First-principles data

PET-OMAD-S (machine-learned potential) run on TaNbRu2 (P4/mmm) finished: enthalpy of formation = -0.3 eV per atom
WC run on perovskite KZnF₃ finished: calculated Eg = 3.6 eV
r²SCAN run on AgAuS (Fddd) finished: magnetization M = 0.0 Bohr magnetons per atom
r²SCAN run on epsilon-Ti₂N finished: ρph(300 K) in the ab plane = 38.73 μΩ·cm, phonon contribution to the c-axis resistivity at room temperature = 13.66 μΩ·cm, total EPC strength λ = 0.375, mean free path of electrons at room temperature = 5.722 nm